DFT results

* Fe₂OCl₄ in P1̄, No. 2: r2SCAN+U+rVV10 magnetic moment 0.00 μB per atom
* nickel rhodium titanium oxide (Ni₂RhTiO₆) in R3, No. 146: r2SCAN+U magnetic moment 0.30 μB per atom
* cubic CaSiO₃ perovskite: DFT (PBE) magnetic moment 0.00 μB per atom
* intermetallic BaLuCu₄ in P6/mmm, No. 191: DFT (r2SCAN) magnetic moment 0.00 μB per atom
* BaBi₄GeI₄ in P2/m, No. 10: r2SCAN+rVV10 magnetic moment 0.00 μB per atom
* lanthanum ruthenium phosphide (LaRu₂P₂) in I4/mmm, No. 139: DFT (PBEsol) magnetic moment 0.00 μB per atom
* Zn2SnSe4 in I-42m: hybrid DFT (HSE06) magnetic moment 0.00 μB per atom
* cesium thallium silver telluride (CsTlAg₂Te₂) in P3̄m1, No. 164: r2SCAN+rVV10 magnetic moment 0.00 μB per atom
* titanium manganese germanide (TiMn₆Ge₆) in P6/mmm, No. 191: DFT (r2SCAN) magnetic moment 1.00 μB per atom
* TlLaSe2 in R-3m: HSEsol magnetic moment 0.00 μB per atom
* intermetallic Mg₄Zn₃ in P6/mmm, No. 191: DFT (r2SCAN) magnetic moment 0.00 μB per atom
* intermetallic La₂AuTl in Amm2, No. 38: DFT (r2SCAN) magnetic moment 0.00 μB per atom
* thulium copper sulfide (TmCuS₂) in Pnma, No. 62: r2SCANh (remark: 4f moments left out) magnetic moment 0.00 μB per atom
* KMoAsO6 in P312: DFT (r2SCAN) magnetic moment 0.00 μB per atom
* sodium barium tungsten oxide (Na₂Ba₂W₃O₁₂) in P1, No. 1: DFT (r2SCAN) magnetic moment 0.00 μB per atom
* potassium palladium carbide (K₂PdC₂) in Immm, No. 71: DFT (r2SCAN) magnetic moment 0.00 μB per atom